First-principles data

Within r2SCAN meta-GGA, WTiCGe (R3m) is found to have a unit cell volume (hexagonal axes) of 161.5 Å³ and a number of formula units Z of 3.
Ba$_{2}$SeS$_{6}$ (P$\bar{1}$, triclinic) was studied in r2SCAN+rVV10, where its unit cell volume equals 495.9 Å³ and its number of atoms in the cell equals 18.
Ba$_{2}$ZrSnO$_{6}$ (Fm$\bar{3}$m, cubic) was studied in r2SCAN meta-GGA, where its cell volume equals 582.1 Å³ and its number of atoms in the cell equals 40.
Within r2SCAN meta-GGA, Kurrol's salt (NaPO$_{3}$) (P2$_{1}$/c, monoclinic) is found to have a cell volume (Z = 8) of 512.4 Å³.
Within r2SCAN meta-GGA, wolframite-type NiMoO$_{4}$ (P2/c, monoclinic) is found to have a unit cell volume (12 atoms) of 126.0 Å³ and a volume per atom of 10.50 Å³.
Within r2SCAN meta-GGA, V3Ga2N2 (P-6m2) is found to have a unit cell volume of 80.15 Å³ and a number of atoms in the cell of 7.
Within DFT-LDA, InGaP$_{2}$ (Pmn2$_{1}$, orthorhombic) is found to have a cell volume V of 176.0 Å³ and a number of atoms in the cell of 8.
Within SevenNet-0 (machine-learned potential), MgTi$_{3}$Cu$_{4}$ (R$\bar{3}$m, rhombohedral) is found to have a cell volume (hexagonal axes, Z = 3) of 356.0 Å³.
Within HSE06 hybrid DFT, Al4SnSb (P4/mmm) is found to have a unit cell volume (Z = 1) of 138.3 Å³.
IrAu$_{3}$ (Pm$\bar{3}$m, cubic) was studied in r2SCAN meta-GGA, where its volume of the unit cell (Z = 1) equals 66.34 Å³.
ZnAu2GeS4 (I-42m) was studied in r2SCAN+SOC, where its unit cell volume (16 atoms) equals 337.0 Å³.
Within DFT (PBEsol), L11 NiCu is found to have a cell volume (hexagonal axes, Z = 3) of 64.61 Å³.